First-principles data

NdCrS₃ (Pnma, #62) / r²SCAN / vibrational entropy (50 K) 9.5 J/(mol K) / vibrational entropy (100 K) 37.0 J/(mol K) / vibrational entropy (200 K) 94.0 J/(mol K) / vibrational entropy (298 K) 136.5 J/(mol K) / vibrational entropy (600 K) 219.0 J/(mol K) / vibrational entropy (1000 K) 281.5 J/(mol K)
titanite-type CaGe₂O₅ (C2/c, #15) / r²SCAN / vibrational entropy (50 K) 5.6 J/(mol K) / vibrational entropy (100 K) 27.2 J/(mol K) / vibrational entropy (200 K) 84.0 J/(mol K) / vibrational entropy (298 K) 135.2 J/(mol K) / vibrational entropy (600 K) 251.2 J/(mol K) / vibrational entropy (1000 K) 347.2 J/(mol K)
AgV(SO₄)₂ (C2/m, #12) / r2SCAN+U / vibrational entropy (50 K) 31 J/(mol K) / vibrational entropy (100 K) 79 J/(mol K) / vibrational entropy (200 K) 164 J/(mol K) / vibrational entropy (298 K) 235 J/(mol K) / vibrational entropy (600 K) 396 J/(mol K) / vibrational entropy (1000 K) 534 J/(mol K)
Dy3ReO7 (C2221) / r²SCAN / vibrational entropy (50 K) 20 J/(mol K) / vibrational entropy (100 K) 68 J/(mol K) / vibrational entropy (200 K) 163 J/(mol K) / vibrational entropy (298 K) 242 J/(mol K) / vibrational entropy (600 K) 409 J/(mol K) / vibrational entropy (1000 K) 543 J/(mol K)
MgSn₂O₅ (Cmcm, #63) / r²SCAN / vibrational entropy (50 K) 7.2 J/(mol K) / vibrational entropy (100 K) 31.2 J/(mol K) / vibrational entropy (200 K) 91.2 J/(mol K) / vibrational entropy (298 K) 144.0 J/(mol K) / vibrational entropy (600 K) 262.4 J/(mol K) / vibrational entropy (1000 K) 359.2 J/(mol K)
Cu2FeGeS4 (I-42m) / r²SCAN / vibrational entropy (50 K) 24.0 J/(mol K) / vibrational entropy (100 K) 75.2 J/(mol K) / vibrational entropy (200 K) 167.2 J/(mol K) / vibrational entropy (298 K) 235.2 J/(mol K) / vibrational entropy (600 K) 367.2 J/(mol K) / vibrational entropy (1000 K) 467.2 J/(mol K)
NdAuGe (P6₃mc, #186) / r²SCAN / vibrational entropy (50 K) 22.8 J/(mol K) / vibrational entropy (100 K) 57.0 J/(mol K) / vibrational entropy (200 K) 102.6 J/(mol K) / vibrational entropy (298 K) 131.1 J/(mol K) / vibrational entropy (600 K) 182.7 J/(mol K) / vibrational entropy (1000 K) 220.8 J/(mol K)
Al₂SnTe (I-42d, #122) / r2SCAN+rVV10 / vibrational entropy (50 K) 21.2 J/(mol K) / vibrational entropy (100 K) 52.8 J/(mol K) / vibrational entropy (200 K) 103.2 J/(mol K) / vibrational entropy (298 K) 138.4 J/(mol K) / vibrational entropy (600 K) 204.8 J/(mol K) / vibrational entropy (1000 K) 255.2 J/(mol K)
AgHg₂GaS₄ (I-42m, #121) / r²SCAN / vibrational entropy (50 K) 75.2 J/(mol K) / vibrational entropy (100 K) 143.2 J/(mol K) / vibrational entropy (200 K) 246.4 J/(mol K) / vibrational entropy (298 K) 317.6 J/(mol K) / vibrational entropy (600 K) 452.0 J/(mol K) / vibrational entropy (1000 K) 552.8 J/(mol K)
CsNH₂SO₃ (P2₁/c, #14) / r²SCAN / vibrational entropy (50 K) 30.4 J/(mol K) / vibrational entropy (100 K) 69.6 J/(mol K) / vibrational entropy (200 K) 123.2 J/(mol K) / vibrational entropy (298 K) 164.8 J/(mol K) / vibrational entropy (600 K) 257.6 J/(mol K) / vibrational entropy (1000 K) 340.0 J/(mol K)
La₅Ru₃Al₂ (I2₁3, #199) / r²SCAN / vibrational entropy (50 K) 73 J/(mol K) / vibrational entropy (100 K) 183 J/(mol K) / vibrational entropy (200 K) 331 J/(mol K) / vibrational entropy (298 K) 425 J/(mol K) / vibrational entropy (600 K) 596 J/(mol K) / vibrational entropy (1000 K) 723 J/(mol K)
Cu₃VTeS₃ (R3m, #160) / r²SCAN / vibrational entropy (50 K) 27.2 J/(mol K) / vibrational entropy (100 K) 80.0 J/(mol K) / vibrational entropy (200 K) 172.8 J/(mol K) / vibrational entropy (298 K) 241.6 J/(mol K) / vibrational entropy (600 K) 372.8 J/(mol K) / vibrational entropy (1000 K) 472.8 J/(mol K)
Ca₂HfS₄ (Cmmm, #65) / r²SCAN / vibrational entropy (50 K) 16.8 J/(mol K) / vibrational entropy (100 K) 58.8 J/(mol K) / vibrational entropy (200 K) 141.4 J/(mol K) / vibrational entropy (298 K) 202.3 J/(mol K) / vibrational entropy (600 K) 318.5 J/(mol K) / vibrational entropy (1000 K) 406.0 J/(mol K)
Sm3Au3Bi4 (I-43d) / r2SCAN+rVV10 / vibrational entropy (50 K) 96 J/(mol K) / vibrational entropy (100 K) 225 J/(mol K) / vibrational entropy (200 K) 385 J/(mol K) / vibrational entropy (298 K) 482 J/(mol K) / vibrational entropy (600 K) 655 J/(mol K) / vibrational entropy (1000 K) 782 J/(mol K)
Ruddlesden–Popper Sr₃Ti₂O₇ / r²SCAN / vibrational entropy (50 K) 17 J/(mol K) / vibrational entropy (100 K) 70 J/(mol K) / vibrational entropy (200 K) 180 J/(mol K) / vibrational entropy (298 K) 269 J/(mol K) / vibrational entropy (600 K) 455 J/(mol K) / vibrational entropy (1000 K) 602 J/(mol K)
CdZnSeS (P3m1) / r²SCAN / vibrational entropy (50 K) 22.4 J/(mol K) / vibrational entropy (100 K) 56.0 J/(mol K) / vibrational entropy (200 K) 109.2 J/(mol K) / vibrational entropy (298 K) 145.2 J/(mol K) / vibrational entropy (600 K) 212.8 J/(mol K) / vibrational entropy (1000 K) 263.2 J/(mol K)
Cs₂NiP₂S₆ (P2₁/c, #14) / r2SCAN+rVV10 / vibrational entropy (50 K) 59 J/(mol K) / vibrational entropy (100 K) 143 J/(mol K) / vibrational entropy (200 K) 272 J/(mol K) / vibrational entropy (298 K) 362 J/(mol K) / vibrational entropy (600 K) 540 J/(mol K) / vibrational entropy (1000 K) 676 J/(mol K)
VGe₂ (P6₂22, #180) / r²SCAN / vibrational entropy (50 K) 4.5 J/(mol K) / vibrational entropy (100 K) 22.8 J/(mol K) / vibrational entropy (200 K) 60.0 J/(mol K) / vibrational entropy (298 K) 86.7 J/(mol K) / vibrational entropy (600 K) 136.8 J/(mol K) / vibrational entropy (1000 K) 174.6 J/(mol K)
CoRuF₆ (R-3, #148) / r2SCAN+U / vibrational entropy (50 K) 13.6 J/(mol K) / vibrational entropy (100 K) 49.6 J/(mol K) / vibrational entropy (200 K) 125.6 J/(mol K) / vibrational entropy (298 K) 185.6 J/(mol K) / vibrational entropy (600 K) 311.2 J/(mol K) / vibrational entropy (1000 K) 409.6 J/(mol K)
La3CuO2S3 (Pnma) / r²SCAN / vibrational entropy (50 K) 25.2 J/(mol K) / vibrational entropy (100 K) 84.6 J/(mol K) / vibrational entropy (200 K) 191.7 J/(mol K) / vibrational entropy (298 K) 269.1 J/(mol K) / vibrational entropy (600 K) 417.6 J/(mol K) / vibrational entropy (1000 K) 530.1 J/(mol K)
CuAuF₅ (C2/c, #15) / r2SCAN+rVV10 / vibrational entropy (50 K) 25.2 J/(mol K) / vibrational entropy (100 K) 63.7 J/(mol K) / vibrational entropy (200 K) 132.3 J/(mol K) / vibrational entropy (298 K) 185.5 J/(mol K) / vibrational entropy (600 K) 295.4 J/(mol K) / vibrational entropy (1000 K) 382.2 J/(mol K)
CoRh2O4 (Fd-3m) / r2SCAN+U / vibrational entropy (50 K) 4.9 J/(mol K) / vibrational entropy (100 K) 22.4 J/(mol K) / vibrational entropy (200 K) 69.3 J/(mol K) / vibrational entropy (298 K) 114.8 J/(mol K) / vibrational entropy (600 K) 217.7 J/(mol K) / vibrational entropy (1000 K) 302.4 J/(mol K)
MnFeP₄O₁₂ (C2/c, #15) / r2SCAN+U / vibrational entropy (50 K) 23 J/(mol K) / vibrational entropy (100 K) 77 J/(mol K) / vibrational entropy (200 K) 194 J/(mol K) / vibrational entropy (298 K) 297 J/(mol K) / vibrational entropy (600 K) 533 J/(mol K) / vibrational entropy (1000 K) 738 J/(mol K)
AgCuAl2Te4 (I-42m) / r2SCAN+rVV10 / vibrational entropy (50 K) 56.0 J/(mol K) / vibrational entropy (100 K) 130.4 J/(mol K) / vibrational entropy (200 K) 240.0 J/(mol K) / vibrational entropy (298 K) 313.6 J/(mol K) / vibrational entropy (600 K) 448.0 J/(mol K) / vibrational entropy (1000 K) 549.6 J/(mol K)